Calculated properties

r²SCAN+U run on Sr2ScWO6 (P21/c) finished: net moment = 0.0 μB/atom
SOGGA11 run on Pt5NiAs (P4/mmm) finished: net moment = 0.0 μB/atom
r2SCAN run on Ti4RuGe (Cmmm) finished: net moment = 0.0 μB/atom
r2SCAN run on LaZnSi (I-4m2) finished: net moment = 0.1 μB/atom
r2SCAN run on HfTa3Mn8 (P3m1) finished: net moment = 0.4 μB/atom
r2SCAN run on Ag2PO4 (P21/m) finished: net moment = 0.1 μB/atom
vdW-DF3-opt2 run on KV4O10 (Cmcm) finished: net moment = 0.0 μB/atom
r2SCAN run on VAlB3 (P-3m1) finished: net moment = 0.0 μB/atom
r²SCAN+U run on CsSr2Cr2F11 (I4/mmm) finished: net moment = 0.0 μB/atom
PBEsol run on Hf2CrRh (P4/mmm), (110) slab, slab thickness = 4.5 Å finished: net moment = 0.6 μB/atom
r2SCAN run on Mg5SeS4 (R-3m) finished: net moment = 0.0 μB/atom
HSE06 run on Zn7In8SnP8S8 (P1) finished: net moment = 0.0 μB/atom